{"formula": "Ba2Cu2IrO6", "sg": "R-3m", "xc": "r²SCAN", "d(log moment)/d(log volume)": 0.70, "inverse volume compressibility [GPa]": 110}
{"formula": "Cu0.9Ag0.1GaTe2", "sg": "I-42d", "case": "random solid solution", "xc": "HSE", "gap from the valence-band maximum to the conduction-band edge at zone-boundary k = (0.5, 0.5, 0) [eV]": 1.54, "gap from the valence-band maximum to the conduction-band edge at zone-boundary k = (0, 0, 1) [eV]": 1.75}